Cu7Au2 (P-31m) by PBEsol -> conventional cell volume 115.7 Å³, number of atoms in the cell 9, volume per atom 12.85 Å³
Pt5In (Cmmm) by r²SCAN -> unit-cell volume (Z = 2) 191.3 Å³
TaNbO$_4$ (R3m) by rVV10 -> cell volume (hexagonal axes) 227.3 Å³, number of atoms in the cell 18
NiGe$_4$ (P3$_1$21) by SevenNet-0 (machine-learned potential) -> unit-cell volume (15 atoms) 259.0 Å³, volume per atom 17.27 Å³
YAl(BO$_3$)$_2$ (Ibam) by r²SCAN -> unit cell volume (Z = 4) 432.4 Å³
MoO$_3$ (Ama2) by r²SCAN -> unit cell volume 208.8 Å³, number of atoms in the cell 16
MoPd$_2$ (Immm) by PBEsol -> unit cell volume 87.14 Å³, number of atoms in the cell 6
Y$_2$C (Cmcm) by r2SCAN+SOC -> cell volume 283.0 Å³, number of formula units Z 4
Sr$_2$ZrPbO$_6$ (C2/m) by HSE06 -> cell volume (20 atoms) 283.4 Å³, volume per atom 14.17 Å³
B2 HfCo (Pm$\bar{3}$m) by revPBE+D3 -> unit cell volume (Z = 1) 30.64 Å³
CuInSn (Fmm2) by PET-OMAD-S (machine-learned potential) -> unit cell volume (48 atoms) 1008 Å³, volume per atom 21.01 Å³
Na$_2$Li$_2$Ca$_4$SbAsP$_2$ (Pm) by HSEsol -> conventional cell volume 310.5 Å³, number of formula units Z 1, volume per atom 25.87 Å³
AgAuAl$_2$S$_4$ (I$\bar{4}$) by PET-MAD-S 1.6+D3(BJ) (machine-learned potential) -> unit cell volume (Z = 2) 331.3 Å³, volume per atom 20.70 Å³
Ga$_2$SbPAs$_2$ (Imm2) by PBEsol -> unit cell volume 301.7 Å³, number of formula units Z 2
Ba$_3$Zr$_2$TiO$_9$ (P$\bar{3}$m1) by rSCAN -> cell volume V (Z = 1) 211.0 Å³
LiAgPtSn (F-43m) by LDA -> cell volume (16 atoms) 252.8 Å³, volume per atom 15.80 Å³